Calculated properties

1. Ag(110) contact to single-layer InSe: r2SCAN+rVV10 ideal work of separation (unrelaxed) 0.606 J m⁻², interfacial separation d_int 2.493 Å, work function Φ of the contact 4.175 eV
2. monolayer α-In2Se3 (tetrahedral In down) on Sn(101): r2SCAN+rVV10 ideal work of separation (unrelaxed) 0.293 J m⁻², interfacial separation d_int 3.203 Å, work function Φ of the contact 4.303 eV, change in vacuum level upon adsorption of the 2D material 1.353 eV
3. Ru(10-11) contact to single-layer HfSe2: r2SCAN+rVV10 (remark: the sheet didn't stay whole) ideal work of separation (unrelaxed) 2.20 J m⁻², interfacial separation d_int 2.04 Å, work function Φ of the contact 4.99 eV, change in vacuum level upon adsorption of the 2D material -0.0715 eV
4. As(01-12) contact to single-layer MoSe2: r2SCAN+rVV10 ideal work of separation (unrelaxed) 0.387 J m⁻², interfacial separation d_int 3.266 Å, work function Φ of the contact 4.542 eV, change in vacuum level upon adsorption of the 2D material -0.059 eV
5. monolayer Bi2Se3 on Pd(100): r2SCAN+rVV10 (remark: the sheet didn't stay whole) ideal work of separation (unrelaxed) 1.93 J m⁻², interfacial separation d_int 2.01 Å, work function Φ of the contact 5.13 eV, change in vacuum level upon adsorption of the 2D material -0.157 eV
6. ZrN(100) contact to single-layer WSi2N4: r2SCAN+rVV10 ideal work of separation (unrelaxed) 0.587 J m⁻², interfacial separation d_int 3.01 Å, work function Φ of the contact 2.22 eV, change in vacuum level upon adsorption of the 2D material 0.621 eV
7. Ta2Se contact to single-layer MoSi2N4: r2SCAN+rVV10 ideal work of separation (unrelaxed) 0.346 J m⁻², interfacial separation d_int 3.27 Å, work function Φ of the contact 3.82 eV, change in vacuum level upon adsorption of the 2D material -0.0720 eV
8. NiSi2(111) contact to single-layer MoSSe (Se side down): r2SCAN+rVV10 ideal work of separation (unrelaxed) 0.381 J m⁻², interfacial separation d_int 3.148 Å, work function Φ of the contact 4.560 eV, change in vacuum level upon adsorption of the 2D material 0.655 eV
9. TiS2 contact to single-layer GaS: r2SCAN+rVV10 ideal work of separation (unrelaxed) 0.236 J m⁻², interfacial separation d_int 3.347 Å, work function Φ of the contact 6.002 eV, change in vacuum level upon adsorption of the 2D material -0.190 eV
10. monolayer ZrSe2 on TiS2: r2SCAN+rVV10 ideal work of separation (unrelaxed) 0.254 J m⁻², interfacial separation d_int 3.29 Å, work function Φ of the contact 6.01 eV, change in vacuum level upon adsorption of the 2D material -0.131 eV
11. Ag(110) contact to single-layer antimonene: r2SCAN+rVV10 ideal work of separation (unrelaxed) 0.913 J m⁻², interfacial separation d_int 2.39 Å, work function Φ of the contact 4.19 eV, change in vacuum level upon adsorption of the 2D material -0.0679 eV
12. VN(100) contact to single-layer GeS: r2SCAN+rVV10 ideal work of separation (unrelaxed) 0.883 J m⁻², interfacial separation d_int 2.61 Å, work function Φ of the contact 3.77 eV, change in vacuum level upon adsorption of the 2D material -0.0656 eV